{"formula": "Hg3O(AsO4)", "sg": "P21/c, monoclinic", "xc": "r2SCAN meta-GGA", "mean Bader charge (Hg) [e]": 0.94, "mean Bader charge (As) [e]": 2.77, "mean Bader charge (O) [e]": -1.12}
{"formula": "Ni13Zn3", "sg": "Amm2, orthorhombic", "xc": "r2SCAN meta-GGA", "mean Bader charge (Ni) [e]": -0.07, "mean Bader charge (Zn) [e]": 0.28}
{"formula": "La2MgZn4Al3", "sg": "P-4m2, tetragonal", "xc": "r2SCAN meta-GGA", "mean Bader charge (La) [e]": 1.41, "mean Bader charge (Mg) [e]": 1.43, "mean Bader charge (Zn) [e]": -1.37, "mean Bader charge (Al) [e]": 0.41}
{"formula": "V3(PO4)2", "sg": "P21/c, monoclinic", "xc": "r2SCAN+U", "mean Bader charge (V) [e]": 1.57, "mean Bader charge (P) [e]": 3.86, "mean Bader charge (O) [e]": -1.55}
{"formula": "CsNa2BSe3", "sg": "Pmmn, orthorhombic", "xc": "r2SCAN+rVV10", "mean Bader charge (Cs) [e]": 0.80, "mean Bader charge (Na) [e]": 0.85, "mean Bader charge (B) [e]": 0.96, "mean Bader charge (Se) [e]": -1.15}
{"formula": "La2Cu3InGa4", "sg": "P-4m2", "xc": "r2SCAN meta-GGA", "mean Bader charge (La) [e]": 1.50, "mean Bader charge (Cu) [e]": -0.53, "mean Bader charge (In) [e]": -0.11, "mean Bader charge (Ga) [e]": -0.32}
{"formula": "Zr3Cu2Zn4", "sg": "Cccm", "xc": "r2SCAN meta-GGA", "mean Bader charge (Zr) [e]": 1.41, "mean Bader charge (Cu) [e]": -0.82, "mean Bader charge (Zn) [e]": -0.65}
{"formula": "Mo3FeB3", "sg": "Cmcm", "xc": "r2SCAN meta-GGA", "mean Bader charge (Mo) [e]": 0.77, "mean Bader charge (Fe) [e]": 0.06, "mean Bader charge (B) [e]": -0.79}
{"formula": "LaMgCu2Ge2", "sg": "P-3m1, trigonal", "xc": "r2SCAN meta-GGA", "mean Bader charge (La) [e]": 1.48, "mean Bader charge (Mg) [e]": 1.61, "mean Bader charge (Cu) [e]": -0.50, "mean Bader charge (Ge) [e]": -1.05}
{"formula": "SrSe4Br6", "sg": "P-1, triclinic", "xc": "r2SCAN+rVV10", "mean Bader charge (Sr) [e]": 1.59, "mean Bader charge (Se) [e]": 0.31, "mean Bader charge (Br) [e]": -0.47}
{"formula": "Ba2S3", "sg": "Cm, monoclinic", "xc": "r2SCAN+rVV10", "mean Bader charge (Ba) [e]": 1.48, "mean Bader charge (S) [e]": -0.98}
{"formula": "C18H17NO4", "sg": "P21, monoclinic", "xc": "r2SCAN+rVV10", "mean Bader charge (C) [e]": 0.27, "mean Bader charge (H) [e]": 0.07, "mean Bader charge (O) [e]": -1.18, "mean Bader charge (N) [e]": -1.26}
{"formula": "PdPtIn2", "sg": "Fm-3m, cubic", "xc": "r2SCAN meta-GGA", "mean Bader charge (Pd) [e]": -0.49, "mean Bader charge (Pt) [e]": -1.08, "mean Bader charge (In) [e]": 0.78}
{"formula": "Mn2FeTa6O18", "sg": "C2/m, monoclinic", "xc": "r2SCAN+U", "mean Bader charge (Mn) [e]": 1.60, "mean Bader charge (Fe) [e]": 1.54, "mean Bader charge (Ta) [e]": 3.06, "mean Bader charge (O) [e]": -1.28}
{"formula": "Au2PtIn", "sg": "I-4m2, tetragonal", "xc": "r2SCAN meta-GGA", "mean Bader charge (Au) [e]": -0.28, "mean Bader charge (Pt) [e]": -0.46, "mean Bader charge (In) [e]": 1.02}
{"formula": "BaIn2SnBi2", "sg": "Pmc21", "xc": "r2SCAN+rVV10", "mean Bader charge (Ba) [e]": 1.21, "mean Bader charge (In) [e]": 0.10, "mean Bader charge (Sn) [e]": -0.24, "mean Bader charge (Bi) [e]": -0.59}
{"formula": "Na3Sc3SnO8", "sg": "R-3m, rhombohedral", "xc": "r2SCAN meta-GGA", "mean Bader charge (Na) [e]": 0.87, "mean Bader charge (Sc) [e]": 2.08, "mean Bader charge (Sn) [e]": 2.47, "mean Bader charge (O) [e]": -1.41}
{"formula": "YIrSbO", "sg": "P4/nmm, tetragonal", "xc": "r2SCAN meta-GGA", "mean Bader charge (Y) [e]": 2.12, "mean Bader charge (Ir) [e]": -0.74, "mean Bader charge (Sb) [e]": 0.08, "mean Bader charge (O) [e]": -1.45}
{"formula": "Y2CoSi3", "sg": "Fmmm, orthorhombic", "xc": "r2SCAN meta-GGA", "mean Bader charge (Y) [e]": 1.71, "mean Bader charge (Co) [e]": -1.02, "mean Bader charge (Si) [e]": -0.80}
{"formula": "Au2Ga2Al", "sg": "P63/mmc, hexagonal", "xc": "r2SCAN meta-GGA", "mean Bader charge (Au) [e]": -1.43, "mean Bader charge (Ga) [e]": 0.56, "mean Bader charge (Al) [e]": 1.73}
{"formula": "La2Mg3Ga2", "sg": "C2/m, monoclinic", "xc": "r2SCAN meta-GGA", "mean Bader charge (La) [e]": 1.15, "mean Bader charge (Mg) [e]": 0.81, "mean Bader charge (Ga) [e]": -2.36}
{"formula": "Na3BP2", "sg": "P21/c, monoclinic", "xc": "r2SCAN meta-GGA", "mean Bader charge (Na) [e]": 0.84, "mean Bader charge (B) [e]": -1.12, "mean Bader charge (P) [e]": -0.70}
{"formula": "V6CoAu", "sg": "Pm-3, cubic", "xc": "r2SCAN meta-GGA", "mean Bader charge (V) [e]": 0.59, "mean Bader charge (Co) [e]": -1.45, "mean Bader charge (Au) [e]": -2.09}
{"formula": "VFeRu2", "sg": "Fm-3m, cubic", "xc": "r2SCAN meta-GGA", "mean Bader charge (V) [e]": 1.18, "mean Bader charge (Fe) [e]": 0.51, "mean Bader charge (Ru) [e]": -0.85}
{"formula": "LaYO3", "sg": "Ibca, orthorhombic", "xc": "r2SCAN meta-GGA", "mean Bader charge (La) [e]": 2.10, "mean Bader charge (Y) [e]": 2.21, "mean Bader charge (O) [e]": -1.44}
{"formula": "Mg3IrCu2", "sg": "P-3m1, trigonal", "xc": "r2SCAN meta-GGA", "mean Bader charge (Mg) [e]": 1.58, "mean Bader charge (Ir) [e]": -2.56, "mean Bader charge (Cu) [e]": -1.09}
{"formula": "CsCaCo2Cl8", "sg": "P-1, triclinic", "xc": "r2SCAN+U+rVV10", "mean Bader charge (Cs) [e]": 0.89, "mean Bader charge (Ca) [e]": 1.61, "mean Bader charge (Co) [e]": 1.30, "mean Bader charge (Cl) [e]": -0.64}
{"formula": "Li8TaO6", "sg": "P-1", "xc": "r2SCAN meta-GGA", "mean Bader charge (Li) [e]": 0.88, "mean Bader charge (Ta) [e]": 2.49, "mean Bader charge (O) [e]": -1.58}
{"formula": "Rb3Ce2PaSe6", "sg": "C2/m", "xc": "r2SCAN+rVV10", "mean Bader charge (Rb) [e]": 0.78, "mean Bader charge (Ce) [e]": 1.76, "mean Bader charge (Pa) [e]": 2.02, "mean Bader charge (Se) [e]": -1.31}
{"formula": "YVRu2", "sg": "P4/mmm", "xc": "r2SCAN meta-GGA", "mean Bader charge (Y) [e]": 1.45, "mean Bader charge (V) [e]": 1.14, "mean Bader charge (Ru) [e]": -1.29}
{"formula": "C12H12GdNaO12", "sg": "C2221, orthorhombic", "xc": "r2SCAN+rVV10", "mean Bader charge (Na) [e]": 0.91, "mean Bader charge (Gd) [e]": 2.27, "mean Bader charge (H) [e]": 0.36, "mean Bader charge (C) [e]": 0.64, "mean Bader charge (O) [e]": -1.27}
{"formula": "NaPt2Se3", "sg": "P-3m1, trigonal", "xc": "r2SCAN meta-GGA", "mean Bader charge (Na) [e]": 0.86, "mean Bader charge (Pt) [e]": -0.05, "mean Bader charge (Se) [e]": -0.25}